Calculated properties

We ran r²SCAN on SrNiIrP2 (I-4m2, no. 119) and found that its bare Drude plasma energy is 4.51 eV, its minimum principal-axis bare plasma energy ħω_p,min is 3.48 eV, its lowest-energy plasmon is 16.57 eV, its plasmonic quality factor −ε_1/ε_2 at 633 nm is 0.40, its percentage of solar radiation absorbed by an opaque slab is 46 % and its VLT (10 nm film) is 52 %.
When Zr4CSb2P (P-3m1, no. 164) is calculated with r²SCAN, the bare Drude plasma energy is 3.05 eV, the minimum principal-axis bare plasma energy ħω_p,min is 2.98 eV, the lowest-energy plasmon is 17.98 eV, the percentage of solar radiation absorbed by an opaque slab is 47 %, the VLT (10 nm film) is 23 % and the width of the hyperbolic region is 0.00 eV.
We ran r²SCAN on PtCuZn2 (I4/mmm, no. 139) and found that its bare Drude plasma energy is 7.56 eV, its minimum principal-axis bare plasma energy ħω_p,min is 6.71 eV, its lowest-energy plasmon is 15.19 eV, its plasmonic quality factor −ε_1/ε_2 at 633 nm is 1.3, its percentage of solar radiation absorbed by an opaque slab is 27 % and its VLT (10 nm film) is 40 %.
We ran r²SCAN on Nb2CuSn (P4/mmm) and found that its bare Drude plasma energy is 5.14 eV, its minimum principal-axis bare plasma energy ħω_p,min is 4.75 eV, its lowest-energy plasmon is 17.28 eV, its percentage of solar radiation absorbed by an opaque slab is 41 %, its VLT (10 nm film) is 26 % and its width of the hyperbolic region is 0.00 eV.
When NiIrGa2 (P4/mmm) is calculated with r²SCAN, the bare Drude plasma energy is 5.31 eV, the minimum principal-axis bare plasma energy ħω_p,min is 5.10 eV, the lowest-energy plasmon is 20.40 eV, the plasmonic quality factor −ε_1/ε_2 at 633 nm is 0.10, the percentage of solar radiation absorbed by an opaque slab is 43 % and the VLT (10 nm film) is 35 %.
We ran r²SCAN on LaCu6Al6 (Immm, no. 71) and found that its bare Drude plasma energy is 5.33 eV, its minimum principal-axis bare plasma energy ħω_p,min is 4.74 eV, its lowest-energy plasmon is 14.82 eV, its percentage of solar radiation absorbed by an opaque slab is 36 %, its VLT (10 nm film) is 17 % and its width of the hyperbolic region is 0.00 eV.
We ran r²SCAN on YRh3Si2 (Imma) and found that its bare Drude plasma energy is 2.72 eV, its minimum principal-axis bare plasma energy ħω_p,min is 1.89 eV, its lowest-energy plasmon is 19.23 eV, its percentage of solar radiation absorbed by an opaque slab is 46 %, its VLT (10 nm film) is 24 % and its width of the hyperbolic region is 0.00 eV.
When Dy4Co3Ga16 (P4/mmm, no. 123) is calculated with r²SCAN, the bare Drude plasma energy is 2.76 eV, the minimum principal-axis bare plasma energy ħω_p,min is 1.57 eV, the lowest-energy plasmon is 14.86 eV, the percentage of solar radiation absorbed by an opaque slab is 41 %, the VLT (10 nm film) is 15 % and the width of the hyperbolic region is 0.00 eV.
We ran r²SCAN on Zr2Ni2SnSb (I-42d, no. 122) and found that its bare Drude plasma energy is 3.42 eV, its minimum principal-axis bare plasma energy ħω_p,min is 3.30 eV, its lowest-energy plasmon is 0.84 eV, its transparency bandwidth above the plasmon resonance is 0.11 eV, its percentage of solar radiation absorbed by an opaque slab is 57 % and its VLT (10 nm film) is 24 %.
When LaIrCuAl5 (Imm2, no. 44) is calculated with r²SCAN, the bare Drude plasma energy is 4.48 eV, the minimum principal-axis bare plasma energy ħω_p,min is 4.05 eV, the lowest-energy plasmon is 14.98 eV, the plasmonic quality factor −ε_1/ε_2 at 633 nm is 0.01, the percentage of solar radiation absorbed by an opaque slab is 40 % and the VLT (10 nm film) is 19 %.
When SrRh2SiP (I4mm, no. 107) is calculated with r²SCAN, the bare Drude plasma energy is 3.62 eV, the minimum principal-axis bare plasma energy ħω_p,min is 3.48 eV, the lowest-energy plasmon is 15.93 eV, the percentage of solar radiation absorbed by an opaque slab is 49 %, the VLT (10 nm film) is 30 % and the width of the hyperbolic region is 0.00 eV.
When ErZnGa (P6_3/mmc, no. 194) is calculated with r²SCAN, the bare Drude plasma energy is 4.14 eV, the minimum principal-axis bare plasma energy ħω_p,min is 2.84 eV, the lowest-energy plasmon is 14.13 eV, the plasmonic quality factor −ε_1/ε_2 at 633 nm is 0.46, the percentage of solar radiation absorbed by an opaque slab is 42 % and the VLT (10 nm film) is 38 %.
We ran r²SCAN on Sr3Ag2In3 (Cmcm) and found that its bare Drude plasma energy is 2.92 eV, its minimum principal-axis bare plasma energy ħω_p,min is 2.18 eV, its lowest-energy plasmon is 10.32 eV, its plasmonic quality factor −ε_1/ε_2 at 633 nm is 0.58, its percentage of solar radiation absorbed by an opaque slab is 38 % and its VLT (10 nm film) is 36 %.
When BaCaZn2Ga2 (P-3m1, no. 164) is calculated with r²SCAN, the bare Drude plasma energy is 3.58 eV, the minimum principal-axis bare plasma energy ħω_p,min is 3.23 eV, the lowest-energy plasmon is 10.85 eV, the plasmonic quality factor −ε_1/ε_2 at 633 nm is 0.02, the percentage of solar radiation absorbed by an opaque slab is 46 % and the VLT (10 nm film) is 26 %.
We ran r²SCAN on FeCoAlGe (F-43m, no. 216) and found that its bare Drude plasma energy is 3.56 eV, its lowest-energy plasmon is 20.36 eV, its percentage of solar radiation absorbed by an opaque slab is 49 %, its VLT (10 nm film) is 28 % and its average interband contribution to Im(ε) in the 800–2500 nm range is 24.
We ran r²SCAN on V6NiAs (Pm-3, no. 200) and found that its bare Drude plasma energy is 3.10 eV, its lowest-energy plasmon is 20.19 eV, its plasmonic quality factor −ε_1/ε_2 at 633 nm is 0.29, its percentage of solar radiation absorbed by an opaque slab is 34 %, its VLT (10 nm film) is 14 % and its average interband contribution to Im(ε) in the 800–2500 nm range is 62.
We ran r²SCAN on Ta3Nb2Pt (P4/mmm) and found that its bare Drude plasma energy is 5.60 eV, its minimum principal-axis bare plasma energy ħω_p,min is 4.43 eV, its lowest-energy plasmon is 21.87 eV, its plasmonic quality factor −ε_1/ε_2 at 633 nm is 0.37, its percentage of solar radiation absorbed by an opaque slab is 33 % and its VLT (10 nm film) is 21 %.
We ran r²SCAN on BaAg9Zn3 (C2/m, no. 12) and found that its bare Drude plasma energy is 5.31 eV, its minimum principal-axis bare plasma energy ħω_p,min is 5.10 eV, its lowest-energy plasmon is 7.45 eV, its plasmonic quality factor −ε_1/ε_2 at 633 nm is 1.6, its percentage of solar radiation absorbed by an opaque slab is 22 % and its VLT (10 nm film) is 35 %.
We ran r²SCAN on CaPtInGa (Cmc21) and found that its bare Drude plasma energy is 5.04 eV, its minimum principal-axis bare plasma energy ħω_p,min is 4.11 eV, its lowest-energy plasmon is 12.68 eV, its plasmonic quality factor −ε_1/ε_2 at 633 nm is 0.19, its percentage of solar radiation absorbed by an opaque slab is 40 % and its VLT (10 nm film) is 31 %.
We ran r²SCAN on Y2InC (P6_3/mmc, no. 194) and found that its bare Drude plasma energy is 3.43 eV, its minimum principal-axis bare plasma energy ħω_p,min is 0.72 eV, its lowest-energy plasmon is 12.36 eV, its percentage of solar radiation absorbed by an opaque slab is 50 %, its VLT (10 nm film) is 42 % and its width of the hyperbolic region is 0.30 eV.
We ran r²SCAN on Sc3Ir2Pd (P4/mmm, no. 123) and found that its bare Drude plasma energy is 4.76 eV, its minimum principal-axis bare plasma energy ħω_p,min is 3.33 eV, its lowest-energy plasmon is 11.65 eV, its plasmonic quality factor −ε_1/ε_2 at 633 nm is 0.56, its percentage of solar radiation absorbed by an opaque slab is 39 % and its VLT (10 nm film) is 40 %.
We ran r²SCAN on Ca2AgAl7 (P-4m2, no. 115) and found that its bare Drude plasma energy is 4.18 eV, its minimum principal-axis bare plasma energy ħω_p,min is 1.64 eV, its lowest-energy plasmon is 13.26 eV, its percentage of solar radiation absorbed by an opaque slab is 39 %, its VLT (10 nm film) is 14 % and its width of the hyperbolic region is 0.19 eV.
When Sc3IrPd2 (Cmmm, no. 65) is calculated with r²SCAN, the bare Drude plasma energy is 5.31 eV, the minimum principal-axis bare plasma energy ħω_p,min is 5.22 eV, the lowest-energy plasmon is 11.09 eV, the plasmonic quality factor −ε_1/ε_2 at 633 nm is 0.50, the percentage of solar radiation absorbed by an opaque slab is 38 % and the VLT (10 nm film) is 49 %.
When Hf4Pd7Ga6 (Im-3m, no. 229) is calculated with r²SCAN, the bare Drude plasma energy is 2.56 eV, the lowest-energy plasmon is 14.50 eV, the plasmonic quality factor −ε_1/ε_2 at 633 nm is 0.00, the percentage of solar radiation absorbed by an opaque slab is 44 %, the VLT (10 nm film) is 30 % and the average interband contribution to Im(ε) in the 800–2500 nm range is 46.